DFT results

When CaMn2O4 in P-1, #2 is calculated with r2SCAN+U, the heat of formation is -2.4 eV/atom.
When NiCoGeO4 in P4122, #91 is calculated with r2SCAN+U, the mean net atomic charge of Ni from Bader analysis is 1.31 e, the mean net atomic charge of Co from Bader analysis is 1.38 e, the mean net atomic charge of Ge from Bader analysis is 2.51 e and the mean net atomic charge of O from Bader analysis is -1.30 e.
When Sc3Pd4Al in I4/mmm, #139 is calculated with DFT (r2SCAN), the reflectance trough wavelength is 450 nm and the dip reflectance is 28 %.
We ran r2SCAN+rVV10 on GaN(10-10) [P63mc] with a LaMg2(111) [Fd-3m] overlayer (remark: this method failed a lab check: work of separation) and found that its ideal work of separation (W_sep) is 2.73 J/m².